DFT results

1. HfTaNi₆ in P6̄m2: r²SCAN+rVV10 unit-cell volume (8 atoms) 97.12 Å³, volume per atom 12.14 Å³
2. HoFe₃B₂ in P6/mmm: MACE-MPA-0 (machine-learned potential) unit-cell volume (6 atoms) 66.42 Å³, volume per atom 11.07 Å³
3. Y₇ScCr₈Te₈O₄₈ in P1̄: r²SCAN+U unit-cell volume (72 atoms) 874.1 Å³
4. TaWC₂ in Imm2: DFT (PBEsol) unit-cell volume (Z = 2) 86.27 Å³, volume per atom 10.78 Å³
5. spinel CdGa2O4 in Fd-3m: PET-MAD-S 1.6 (machine-learned potential) unit-cell volume 638.9 Å³, number of atoms in the cell 56
6. Ca₂ZnSb₂ in Pnma: r²SCAN+rVV10 unit-cell volume 553.2 Å³, number of atoms in the cell 20
7. ordered Ba₀.₅Sr₀.₅I₂ in Pmc2₁: HSEsol unit-cell volume (12 atoms) 535.9 Å³
8. KCrCl3 in Pnma: r²SCAN+rVV10 unit-cell volume 466.2 Å³, number of atoms in the cell 20
9. Zn₃Ir in I4/mmm: DFT (PBEsol) unit-cell volume 107.4 Å³, number of formula units Z 2
10. α-quartz SiO₂: r2SCAN meta-GGA unit-cell volume 113.6 Å³, number of atoms in the cell 9
11. Zr₂Ni₂Sn in Cmmm: MACE-MPA-0 (machine-learned potential) unit-cell volume (10 atoms) 176.8 Å³
12. HgCl₂ in Pnma: r²SCAN0 unit-cell volume 339.8 Å³, number of atoms in the cell 12